Calculations on Ti3Ir2Pd (P4/mmm) with DFT (r2SCAN) yield a principal EFG component Vzz at the Pd site of 4.04 ×10²¹ V/m², a ηQ(Pd) of 0.00, a Pd NQCC (absolute value) of 64.4 MHz and a highest Pd NQR frequency of 19.3 MHz. With r2SCAN+rVV10, we obtain for La4Bi3N2 (C2/m) a principal EFG component Vzz at the N site of -1.40 ×10²¹ V/m², a ηQ(N) of 0.68, a N NQCC (absolute value) of 0.692 MHz and a highest N NQR frequency of 0.637 MHz. With r2SCAN+rVV10, we obtain for Ge3TeSe2 (P2_1/m) a principal EFG component Vzz at the Te site of -6.82 ×10²¹ V/m² and a ηQ(Te) of 0.58. Calculations on RbUBS4 (P2_1/m) with DFT (r2SCAN) yield a principal EFG component Vzz at the Rb site of 3.63 ×10²¹ V/m², a ηQ(Rb) of 0.31, a Rb NQCC (absolute value) of 11.7 MHz, a highest Rb NQR frequency of 5.96 MHz, a principal EFG component Vzz at the B site of 0.24 ×10²¹ V/m² and a ηQ(B) of 0.29. With r2SCAN+rVV10, we obtain for (H5O2)2(SO4) (P-42_1c) a principal EFG component Vzz at the S site of 0.114 ×10²¹ V/m², a ηQ(S) of 0.00, a S NQCC (absolute value) of 0.192 MHz and a highest S NQR frequency of 0.096 MHz. With r2SCAN+U+rVV10, we obtain for Mn3IBr7 (Cm) a principal EFG component Vzz at the I site of -10.1 ×10²¹ V/m², a ηQ(I) of 0.09, an I NQCC (absolute value) of 167 MHz and a highest I NQR frequency of 50.1 MHz. Calculations on SrNbO2N (P4mm) with DFT (r2SCAN) yield a principal EFG component Vzz at the Sr site of 4.90 ×10²¹ V/m², a ηQ(Sr) of 0.00, a Sr NQCC (absolute value) of 36.2 MHz, a highest Sr NQR frequency of 6.03 MHz, a principal EFG component Vzz at the Nb site of 4.73 ×10²¹ V/m² and a ηQ(Nb) of 0.00. Calculations on La4CoPt (C2/c) with DFT (r2SCAN) yield a principal EFG component Vzz at the Co site of -12.8 ×10²¹ V/m², a ηQ(Co) of 0.30, a Co NQCC (absolute value) of 130 MHz and a highest Co NQR frequency of 27.6 MHz. Calculations on Zr2Fe3Ni (P6_3/mmc) with DFT (r2SCAN) yield a principal EFG component Vzz at the Zr site of -0.79 ×10²¹ V/m², a ηQ(Zr) of 0.00, a Zr NQCC (absolute value) of 3.36 MHz, a highest Zr NQR frequency of 1.01 MHz, a principal EFG component Vzz at the Fe site of -3.38 ×10²¹ V/m² and a ηQ(Fe) of 0.39. With r2SCAN+rVV10, we obtain for Sr2RhBiN (P4/mmm) a principal EFG component Vzz at the Sr site of -3.85 ×10²¹ V/m², a ηQ(Sr) of 0.74, a Sr NQCC (absolute value) of 28.4 MHz, a highest Sr NQR frequency of 4.52 MHz, a principal EFG component Vzz at the Rh site of -15.8 ×10²¹ V/m² and a ηQ(Rh) of 0.00. Calculations on Na2CoGeO4 (Pmn2_1) with r2SCAN+U yield a principal EFG component Vzz at the Na site of -1.38 ×10²¹ V/m², a ηQ(Na) of 0.33, a Na NQCC (absolute value) of 3.47 MHz, a highest Na NQR frequency of 1.77 MHz, a principal EFG component Vzz at the Co site of 2.90 ×10²¹ V/m² and a ηQ(Co) of 0.97. Calculations on Sr3CuAg3 (C2/m) with DFT (r2SCAN) yield a principal EFG component Vzz at the Cu site of 3.83 ×10²¹ V/m², a ηQ(Cu) of 0.07, a Cu NQCC (absolute value) of 20.4 MHz and a highest Cu NQR frequency of 10.2 MHz.